DFT results

crystal, symmetry, method, result
La6ZnSnC2, P4/mmm, PBE, unit cell volume 284.9 Å³; number of formula units Z 1
NbYN2, "R-3m, No. 166", r²SCAN+SOC, conventional cell volume (hexagonal axes) 147.2 Å³; number of formula units Z 3; volume per atom 12.26 Å³